[DFT (r2SCAN)] NdCo₂In (Pmma, No. 51): unit-cell volume (8 atoms) = 154.8 Å³
[DFT (r2SCAN)] SrRu₂SiBi₂ (P2₁/m, No. 11): unit-cell volume (Z = 12) = 1704 Å³, volume per atom = 23.66 Å³
[rev-vdW-DF2] Pb5Ge3O8 (Cm): unit-cell volume (32 atoms) = 567.8 Å³, volume per atom = 17.74 Å³
[SevenNet-l3i5 (machine-learned potential)] Cu2InGaSe2O2 (Fmm2): unit-cell volume = 568.2 Å³, number of atoms in the cell = 32